- orthorhombic CaYIrGa (Amm2, no. 38): r²SCAN absorption of a small sphere in water (400 to 700 nm) 19 μm²/μm³, absorption of a small sphere in water (700 to 1350 nm) 5.7 μm²/μm³
- AgF (Pmmn): r²SCAN interband ε2 (0.5 eV) 0.04, interband ε2 (0.75 eV) 0.02, interband ε2 (1 eV) 0.01, interband ε2 (1.25 eV) 0.07, interband ε2 (1.5 eV) 0.67, interband ε2 (2 eV) 1.6
- orthorhombic Y5Ni2As (Fmmm, no. 69), neutral yttrium self-interstitial (Y_i), 32-atom cell: r2SCAN+rVV10 density of states within about 0.4 eV of the Fermi level 0.786 states/eV per atom
- amorphous Ge8Se60Te32: r2SCAN+rVV10 (remark: a learned potential made the glass) harmonic heat capacity (100 K) 0.202 J/(g K), harmonic heat capacity (150 K) 0.231 J/(g K), harmonic heat capacity (200 K) 0.244 J/(g K), harmonic heat capacity (250 K) 0.251 J/(g K), harmonic heat capacity (300 K) 0.255 J/(g K), harmonic heat capacity (400 K) 0.259 J/(g K)
- ZrTa3B4 (Pmm2): r²SCAN interband ε2 (0.5 eV) 33, interband ε2 (0.75 eV) 28, interband ε2 (1 eV) 29, interband ε2 (1.25 eV) 30, interband ε2 (1.5 eV) 28, interband ε2 (2 eV) 19
- HfZrO4 (Pc), La on Hf's site next to La on Hf's site, an ordered alloy: PBE0 (remark: the host may rearrange around La_Hf–La_Hf(+2); the host may rearrange around La_Hf–La_Hf(0); La_Hf–La_Hf can rearrange into a lower defect) transition level above valence band (+2/0) 0.92 eV
- orthorhombic La2RhIn3 (Pmm2, no. 25): r²SCAN reflectance (450 nm) 45 %, reflectance (550 nm) 51 %, reflectance (633 nm) 50 %, reflectance (650 nm) 51 %
- LuIn2Ga2N5 (Imm2): PET-MAD-S 1.6+D3(BJ) (machine-learned potential) volume 13.8 Å³ per atom
- rhombohedral LaMo6Se6S2 (R-3, no. 148): PBEsol volume 19.8 Å³ per atom
- cubic Ni6BBi2 (Fm-3m, no. 225), +1% uniaxial strain along [110], other dimensions held: r²SCAN mean distance to the nearest neighbour 2.147 Å, shortest distance from B to its first shell of neighbours 1.974 Å, longest distance from B to its first shell of neighbours 1.977 Å
- Ba3Pt2Au (Cmmm): r²SCAN absorption of a small sphere in water (400 to 700 nm) 14 μm²/μm³, absorption of a small sphere in water (700 to 1350 nm) 8.7 μm²/μm³
- rhombohedral MnTiF6·6H2O (R-3, no. 148): r2SCAN+U+rVV10 shear modulus 7.5 GPa, Young's modulus 17.1 GPa, Poisson ratio 0.13, density 2.08 g/cm³, hydrostatic bulk modulus 7.7 GPa, universal anisotropy index 1.9; vs lab value: MnTiF6(H2O)6 (R-3m): density 1.93 g/cm³ (X-ray density)
- CdThBr6 (C2/m): PET-MAD-S 1.6+D3(BJ) (machine-learned potential) lowest optical phonon at the zone centre (negative if imaginary) 39.78 cm⁻¹
- trigonal PbAlIrO6 (P-31c, no. 163): r²SCAN field gradient Vzz (Pb) -7.31 ×10²¹ V/m², field gradient's asymmetry (Pb) 0.00, field gradient Vzz (Al) 0.40 ×10²¹ V/m², field gradient's asymmetry (Al) 0.00, quadrupole coupling size (Al) 1.41 MHz, highest NQR line (Al) 0.423 MHz
- monoclinic BeMg2Te2Se (Cm, no. 8): PBEsol formation energy -0.69 eV per atom
- Ti11CrAl6N6 (P31m), double counting: following, bands: r2scan, kelvin: 600: r2SCAN+DMFT at 600 K magnetic ions' share of the states at the poorer edge of the gap by DMFT, taken as 0 if there is no gap or a wide band sets it 0.00 %
- CsNa2LaCl6 (R3): r2SCAN+rVV10 electron density of states mass 47 m_e, effective density of conduction states at 300 K 8.1e+21 per cm³, distance to the next conduction band 0.03 eV, hole mass 6.1 m_e, hole density of states mass 18 m_e, effective density of valence states at 300 K 1.9e+21 per cm³
- monoclinic Sr4SbAt5 (C2/m, no. 12): r2SCAN+rVV10 energy above hull 7 meV/atom, density 5.56 g/cm³, formation energy with spin-orbit coupling -1.496 eV/atom
- Ga0.3125In0.6875As/GaSb0.5As0.5 heterostructure grown on InAs0.25P0.75(001): HSE06+SOC hole barrier from the first layer into the second -0.359 eV, computed first layer's gap 0.459 eV
- trigonal BiCuTe2 (P3m1, no. 156): r2SCAN+rVV10 density 7.49 g/cm³, energy above competing phases 42 meV/atom, cohesive energy 3.05 eV/atom
- tetragonal disilicon carbide (P4_2/ncm, no. 138), temperature: 900, bands: hse06, carriers: holes, doping: 19: AMSET without the carriers' screening of phonons (r2SCAN's bands fitted to HSE06's, with spin-orbit coupling) mobility of holes at 900 K by AMSET 137 cm²/(V s), mobility of holes at 900 K by AMSET along the second-best axis 131 cm²/(V s), share of polar phonons in the pure crystal's scattering of holes at 900 K 94 %, rate at which polar phonons scatter holes in the pure crystal at 900 K 27.0 per ps, mobility with 10¹⁹ holes per cm³ at 900 K by AMSET 71 cm²/(V s), conductivity with 10¹⁹ holes per cm³ at 900 K by AMSET 113 S/cm
- orthorhombic AgHfF5 (Immm, no. 71), electron carriers: r2SCAN+SOC Seebeck coefficient at 300 K (doping 1e+18 per cm³) -437 μV/K, Seebeck coefficient at 300 K (doping 1e+19 per cm³) -244 μV/K, Seebeck coefficient at 300 K (doping 1e+20 per cm³) -86 μV/K
- α-germanium monotelluride, hydrogen replacing tellurium (HTe), in the growth that favours it most: r2SCAN+rVV10 with HSE06 band edges formation energy with Fermi level at valence band top (charge +1) 2.47 eV
- monoclinic Pb2PtBr8 (C2/m, no. 12): r2SCAN+SOC valence spin splitting 0.00 meV, valence spin splitting coefficient α 0.00 eV Å, conduction spin splitting 0.00 meV, conduction spin splitting coefficient α 0.00 eV Å
- triclinic C10H32CoN6O16S2 (P-1, no. 2): r2SCAN+U+rVV10 shifted to the HSE06 gap refractive index at long wavelengths 1.62, electronic permittivity 2.63, refractive index at 589 nm 1.65, birefringence at long wavelengths 0.205, birefringence at 589 nm 0.224, Abbe number 33
- orthorhombic Hf2ZrN4 (Pnma, no. 62), (201) surface plane: r²SCAN surface energy 1.56 J/m²
- YTa6C3S6 (C2/m): r²SCAN plasma frequency 3.80 eV, rms Fermi velocity 6.36 ×10⁵ m/s, resistivity times mean free path 22.9 ×10⁻¹⁶ Ω m², lowest plasma frequency 0.99 eV, highest plasma frequency 4.61 eV, resistivity times mean free path along best axis 15.8 ×10⁻¹⁶ Ω m²
- LaInMo2O8 (P-3m1): r2SCAN+U electron density of states mass 3.4 m_e, effective density of conduction states at 300 K 1.6e+20 per cm³, distance to the next conduction band 0.00 eV, hole mass 2.8 m_e, hole density of states mass 2.7 m_e, effective density of valence states at 300 K 1.1e+20 per cm³
- CoTeCl (C2/m): HSE06 computed band gap 1.63 eV
- hexagonal RbZnP (P-6m2, no. 187): PBEsol volume 25.5 Å³ per atom
- hexagonal ZrOsP (P-62m, no. 189): r²SCAN mean interband ε2 from 800 to 2500 nm 28
- monoclinic CuSnF6 (C2/c, no. 15): r2SCAN+U mean Bader charge (Cu) 1.52 e, mean Bader charge (Sn) 2.86 e, mean Bader charge (F) -0.73 e